formula	symmetry	system	functional	remark	result
Rb3SiH7	P4/mbm	-	PET-MAD-S 1.6 (machine-learned potential)	-	lowest optical phonon frequency at Γ (imaginary shown as negative) 29.96 cm-1
Ti2MnPt	No. 123	-	r2SCAN	-	colour parameter L* 76; color coordinate a* 3; b* value 10; chroma C* 11
Ti2AgCu	No. 99	at the lattice parameters of Hf2AgCu	HSE06	-	lowest optical phonon frequency at Γ (imaginary shown as negative) 105.7 cm-1
MnCo3P4	No. 6	-	r2SCAN	-	elastic modulus c44 141 GPa; elastic modulus c55 148 GPa; elastic modulus c66 137 GPa; elastic modulus c15 -2.2 GPa; elastic modulus c25 -2.2 GPa; elastic modulus c35 1.8 GPa
Sc3ZnAl3Ge2	No. 189	-	r2SCAN	-	colour parameter L* 80; color coordinate a* -2; b* value 5; chroma C* 5
YF3 (yttrium(III) fluoride)	No. 165	native Y interstitial	r2SCAN with HSE06 band edges	-	zero-phonon energy for hole capture at a centre of charge +2 6.94 eV; relaxation energy for hole capture in charge state +2 1.37 eV; avg. phonon energy (h⁺ capture at q = +2) 50 meV; lower limit of the Huang-Rhys parameter for hole capture at q = +2 27.6; vertical emission energy for radiative hole capture by the +2 state 5.57 eV
WAu5	No. 10	-	HISS	doubtful: the cells may be in different spin or electronic states, so their differences needn't come from the stated change	cell volume per atom 17.0 Å³/atom
BaMg2AuCd	I4mm	-	r2SCAN	-	density of states N(E) averaged over approximately EF ± 0.4 eV 0.618 states/eV per atom
Mg6ZnCoO8	No. 123	-	r2SCAN+U	-	Zn-site Vzz -0.158 ×10²¹ V/m²; (Vxx − Vyy)/Vzz at the Zn site 0.42; absolute value of eQV_zz/h at the zinc nucleus 0.466 MHz; maximum zinc nuclear quadrupole resonance (NQR) frequency 0.135 MHz; Co-site Vzz 10.7 ×10²¹ V/m²; (Vxx − Vyy)/Vzz at the Co site 0.16
Heusler Co2MnSb	No. 225	-	PET-OMat-S (machine-learned potential)	-	lowest optical phonon frequency at Γ (imaginary shown as negative) 189.4 cm-1
In2GaAs3	No. 12	-	PBEsol	-	E_f -0.04 eV atom⁻¹
Rb2As3	No. 69	holes	r2SCAN+SOC	The undoped crystal's own electrons and holes change the coefficient by 10 μV/K or more up to 10¹⁸ per cm³ at 600 K and up to 10¹⁹ at 900 K, and the second set's often at heavier doping and lower temperature too. Those values hang on the gap, and on giving electrons and holes the same relaxation time. r2SCAN usually makes a gap too narrow. HSE06 gives these bands a gap of 0.93 eV	thermopower at 300 K for a doping level of 1e+18 cm⁻³ 442 μV K⁻¹; thermopower at 300 K for a doping level of 1e+19 cm⁻³ 250 μV K⁻¹; thermopower at 300 K for a doping level of 1e+20 cm⁻³ 94 μV K⁻¹; thermopower at 300 K for a doping level of 1e+21 cm⁻³ 26 μV K⁻¹
amorphous Si68Y24Sr8 oxide	-	-	r2SCAN+rVV10	a learned potential made the glass	electronic contribution to the dielectric constant 2.66; static permittivity εs 7.67
CaAgIn	No. 139	-	PBEsol	-	calculated electronic band gap 0.00 eV
KNa2Au3BiSb	No. 160	-	PBEsol	-	bulk modulus K 29 GPa
MgZn3O4	Cm	-	strained cells' stresses (r2SCAN)	-	AMSET input longitudinal modulus 202 GPa